We ran r²SCAN with spin-orbit coupling on tetragonal Na₂HgI₄ in P4̄m2, tetragonal and found that its proportion of conduction band edge spin polarization along one axis, r2SCAN meta-GGA is 50 %, its CBM spin splitting (r2SCAN) is 21 meV, its VB-edge spin splitting Δv from r2SCAN is 1 meV, its r2SCAN k-linear spin-splitting coefficient at the CBM is 0.45 eV Å and its linear spin-splitting coefficient at the valence band maximum (r2SCAN) is 0.05 eV Å.
We ran r²SCAN with spin-orbit coupling on Bi2InSe4I in R3m and found that its proportion of conduction band edge spin polarization along one axis, r2SCAN meta-GGA is 50 %, its CBM spin splitting (r2SCAN) is 172 meV, its VB-edge spin splitting Δv from r2SCAN is 133 meV, its r2SCAN k-linear spin-splitting coefficient at the CBM is 1.61 eV Å and its r2SCAN VBM valley splitting is 0.000 meV.
We ran r²SCAN with spin-orbit coupling on trigonal CuCdTeI in P3m1, trigonal and found that its proportion of conduction band edge spin polarization along one axis, r2SCAN meta-GGA is 50 %, its CBM spin splitting (r2SCAN) is 0.000 meV, its VB-edge spin splitting Δv from r2SCAN is 1 meV, its split-off energy Δ0 at the VBM in r²SCAN is 0.433 eV and its r2SCAN k-linear spin-splitting coefficient at the CBM is 0.24 eV Å.